Calculated properties

| compound | symmetry | system | functional | remark | result |
|---|---|---|---|---|---|
| Zr2Co3Sn | P63/mmc | - | DFT (r2SCAN) | - | reflectance (450 nm) 57 %; reflectance (550 nm) 57 %; reflectance (633 nm) 53 %; reflectance (650 nm) 54 % |
| GaZnCuPd | F-43m | - | DFT (r2SCAN) | - | states at the Fermi level per eV per atom of its element (Pd 4d) 0.20; states at the Fermi level per eV per atom of its element (Cu 3d) 0.083; states at the Fermi level per eV per atom of its element (Zn 3d) 0.009; states at the Fermi level per eV per atom of its element (Ga 4s) 0.079; states at the Fermi level per eV per atom of its element (Ga 4p) 0.42 |
| Ir2Ca3Ge2 | Pbcm | - | DFT (r2SCAN) | - | states at Fermi level with spin-orbit coupling 0.32 per eV per atom |
| SrB2O3(OH)2 | P31m | - | r2SCAN+rVV10 | - | formation energy -2.23 eV per atom |
| Fr3KTe2O6 | P-3m1 | - | hybrid DFT (HSE06) | - | calculated least direct gap 4.66 eV; calculated band gap with spin-orbit coupling 4.51 eV; calculated least direct gap with spin-orbit coupling 4.62 eV |
| In3FeSc4 | P4/mmm | - | DFT (r2SCAN) | - | volume 20.9 Å³ per atom |
| NaBr(100) [Fm-3m] covered by Ba2Nb5O9(001) [P4/mmm] | - | - | r2SCAN+rVV10 with HSE06 band edges | this method failed a lab check: a barrier's change between two metals on one substrate | electron barrier 2.53 eV; hole barrier 2.81 eV |
| Pb3Mg3Se5Te | P3m1 | in the unit cell of Mg3Cd3Se5Te | PBEsol0+SOC | - | calculated band gap 1.51 eV |
| Al4As3Sb | R3m | [0001] axis strained by +2%, remaining dimensions unchanged | hybrid DFT (HSE06) | - | calculated smallest direct gap 1.341 eV; hole mass (harmonic mean over directions) 0.267 m_e; energy relative to the unstrained cell 4.165 meV/atom; uniaxial stress, positive in tension 2.736 GPa |
| GaPtMn2 | P4/mmm | - | DFT (r2SCAN) | - | shear modulus 57.9 GPa; Young's modulus 152 GPa; Poisson ratio 0.31; density 10.7 g/cm³; hydrostatic bulk modulus 135 GPa; universal anisotropy index 1.6 |
| MnZrGe | P-62m | - | PET-OMat-S (machine-learned potential) | - | elastic constant C44 100.9 GPa; Poisson's ratio (Hill average) 0.229; longitudinal speed of sound in a polycrystal 5.121 km/s; transverse speed of sound in a polycrystal 3.038 km/s; elastic Debye temperature 393.9 K |
| GaSiO3 | P-31m | - | hybrid DFT (HSE06) | - | calculated band gap 5.44 eV |
| V2OF7 | Pc | - | r2SCAN+U+rVV10 | - | density 3.62 g/cm³ |
| β-Si3N4 | - | substitutional P on the Si site adjacent to substitutional C on the N site | DFT (r2SCAN) | - | metastable transition level above valence band (0/-1) 4.69 eV; metastable transition level above valence band (-1/-2) 3.55 eV |
| Mg8PtZn2 | C2/m | - | DFT (r2SCAN) | - | absorption of a small sphere in water (400 to 700 nm) 10 μm²/μm³; absorption of a small sphere in water (700 to 1350 nm) 3.1 μm²/μm³ |
| PaBrCl4 | Pnnm | - | r2SCAN+rVV10 shifted to the HSE06 gap | - | refractive index at long wavelengths 1.80; electronic permittivity 3.25; refractive index at 589 nm 1.86; birefringence at long wavelengths 0.034; birefringence at 589 nm 0.029; Abbe number 19 |